First-principles data

crystal & space group & method & result \\
\hline
NbMo₃ & P2/m & MACE-MPA-0 (machine-learned potential) & unit cell volume 65.10 Å³; number of formula units Z 1 \\
MoSeTe & P-3m1 & r2SCAN+rVV10 & volume of the conventional unit cell (Z = 2) 138.4 Å³ \\
Cs5AsS4Cl2 & Amm2 & r2SCAN+rVV10 & cell volume 926.2 Å³; number of formula units Z 2 \\
Sc₃ZrN₄ & P6₃/mmc & r2SCAN & unit cell volume 184.6 Å³; number of formula units Z 2 \\
Sn₂TaSe₆ & R-3 & SCAN+rVV10 & unit cell volume (hexagonal axes, Z = 3) 703.7 Å³ \\
TiNbVW & F-43m & AM05 & cell volume V (Z = 4) 249.5 Å³ \\
Sc₄AgAu₂Zn & R-3m & r2SCAN & volume of the unit cell (hexagonal axes, 24 atoms) 461.8 Å³ \\
TaMo35N19 & Cm & r2SCAN & volume of the conventional unit cell 1306 Å³; number of atoms in the cell 110 \\
Ba₂CaMoO₆ & I4/m & r2SCAN+rVV10 & unit cell volume 292.0 Å³; number of atoms in the cell 20 \\
rocksalt tantalum(IV) carbide & - & optB88-vdW & cell volume V 89.22 Å³; number of atoms in the cell 8 \\
ScTa₂VRu₄ & P4/mmm & PET-OMat-S (machine-learned potential) & volume of the unit cell 123.8 Å³; number of formula units Z 1 \\
ZrPt₂S₅Se & Cm & LDA & unit cell volume 359.4 Å³; number of formula units Z 2; volume per atom 19.96 Å³ \\
Ba₂NiAg₃Si₂ & P3m1 & r2SCAN & cell volume V (8 atoms) 190.9 Å³ \\
silver zinc iodide & P-42m & PET-MAD-S 1.6 (machine-learned potential) & unit cell volume 255.0 Å³; number of atoms in the cell 7 \\
MgSn₂ZnO₄ & P4/nmm & MACE-MPA-0+D3(BJ) (machine-learned potential) & volume of the unit cell 234.7 Å³; number of atoms in the cell 16 \\
NiFe₂ZnN & P4/mmm & r2SCAN & unit cell volume (Z = 1) 54.07 Å³; volume per atom 10.81 Å³ \\
AgZn₂I₅ & P1 & r2SCAN & conventional cell volume (Z = 1) 307.2 Å³; volume per atom 38.40 Å³ \\
LaInOTe₂ & Aem2 & HSE06 & conventional cell volume 535.8 Å³; number of formula units Z 4; volume per atom 26.79 Å³ \\
TaVO5 & Cmcm & PBEsol & unit cell volume 445.6 Å³; number of formula units Z 4; volume per atom 15.92 Å³ \\
In₂GaAlSb₄ & Pm & PET-OMat-S (machine-learned potential) & unit cell volume 266.7 Å³; number of atoms in the cell 8; volume per atom 33.33 Å³ \\
GaAl₃B₂As₄P₂ & Cm & PET-OMat-S (machine-learned potential) & unit cell volume 458.8 Å³; number of formula units Z 2 \\
cubic perovskite barium plutonate & - & HSE06 & cell volume V (Z = 1) 84.42 Å³; volume per atom 16.88 Å³ \\
Tl4CdCl6 & Im-3m & HSEsol & conventional cell volume 727.1 Å³; number of atoms in the cell 22 \\
trititanium aluminide & P6₃/mmc & r2SCAN+rVV10 & unit-cell volume 131.6 Å³; number of atoms in the cell 8 \\